Computed values

Ca8Pt2Zn in Cm; DFT (r2SCAN); mean atoms-in-molecules (AIM) charge on Ca: 1.14 e; mean atoms-in-molecules (AIM) charge on Pt: -3.32 e; mean atoms-in-molecules (AIM) charge on Zn: -2.48 e